Calculated properties

* amorphous Hf33La30Al29Si8 oxide: r²SCAN+rVV10 (remark: a learned potential made the glass; this method failed its lab check; its conductivities tend to be low) κ$_{AF}$ at 600 K 0.870 W/(m K)
* amorphous Nb47Ti47Si6 oxide: r²SCAN+rVV10 (remark: a learned potential made the glass; this method failed its lab check; its conductivities tend to be low) κ$_{AF}$ at 600 K 1.10 W/(m K)
* amorphous Si$_{30}$N$_{14}$O$_{10}$H$_{46}$ (ρ = 1.978 g/cm³): r²SCAN+rVV10 (remark: a learned potential made the glass; this method failed its lab check; its conductivities tend to be low) κ$_{AF}$ at 600 K 0.692 W/(m K)
* amorphous Hf$_{0.52}$Sc$_{0.48}$O$_{1.091}$N$_{0.446}$: r²SCAN+rVV10 (remark: a learned potential made the glass; this method failed its lab check; its conductivities tend to be low) κ$_{AF}$ at 600 K 1.00 W/(m K)
* amorphous 85.7SnO$_2$·9.7Al$_2$O$_3$·4.6In$_2$O$_3$: r²SCAN+rVV10 (remark: a learned potential made the glass; this method failed its lab check; its conductivities tend to be low) κ$_{AF}$ at 100 K 0.413 W/(m K), κ$_{AF}$ at 150 K 0.560 W/(m K), κ$_{AF}$ at 200 K 0.666 W/(m K), κ$_{AF}$ at 250 K 0.742 W/(m K), κ$_{AF}$ at 400 K 0.865 W/(m K), κ$_{AF}$ at 500 K 0.903 W/(m K)
* amorphous Zr$_{0.58}$Hf$_{0.27}$La$_{0.15}$O$_{1.216}$N$_{0.473}$: r²SCAN+rVV10 (remark: a learned potential made the glass; this method failed its lab check; its conductivities tend to be low) κ$_{AF}$ at 100 K 0.423 W/(m K), κ$_{AF}$ at 150 K 0.588 W/(m K), κ$_{AF}$ at 200 K 0.707 W/(m K), κ$_{AF}$ at 250 K 0.792 W/(m K), κ$_{AF}$ at 400 K 0.923 W/(m K), κ$_{AF}$ at 500 K 0.962 W/(m K)
* amorphous Ge$_{35}$Sb$_{35}$Se$_{30}$: r²SCAN+rVV10 (remark: a learned potential made the glass; this method failed its lab check; its conductivities tend to be low) κ$_{AF}$ at 600 K 0.181 W/(m K)
* amorphous 47.1Ta$_2$O$_5$·44.1SiO$_2$·8.8TeO$_2$: r²SCAN+rVV10 (remark: a learned potential made the glass; this method failed its lab check; its conductivities tend to be low) κ$_{AF}$ at 600 K 0.721 W/(m K)
* amorphous Ga$_{28}$Te$_{66}$Se$_6$: r²SCAN+rVV10 (remark: a learned potential made the glass; this method failed its lab check; its conductivities tend to be low) κ$_{AF}$ at 600 K 0.133 W/(m K)
* amorphous Si$_{29}$B$_{42}$N$_{13}$H$_{16}$ (at.%, ρ = 2.162 g/cm³): r²SCAN+rVV10 (remark: a learned potential made the glass; this method failed its lab check; its conductivities tend to be low) κ$_{AF}$ at 100 K 0.368 W/(m K), κ$_{AF}$ at 150 K 0.531 W/(m K), κ$_{AF}$ at 200 K 0.639 W/(m K), κ$_{AF}$ at 250 K 0.712 W/(m K), κ$_{AF}$ at 400 K 0.825 W/(m K), κ$_{AF}$ at 500 K 0.859 W/(m K)
* amorphous In$_{14}$Sn$_8$Se$_{78}$: r²SCAN+rVV10 (remark: a learned potential made the glass; this method failed its lab check; its conductivities tend to be low) κ$_{AF}$ at 600 K 0.154 W/(m K)
* amorphous Si$_{38}$N$_{27}$H$_{35}$ (at.%, ρ = 2.098 g/cm³): r²SCAN+rVV10 (remark: a learned potential made the glass; this method failed its lab check; its conductivities tend to be low) κ$_{AF}$ at 600 K 0.792 W/(m K)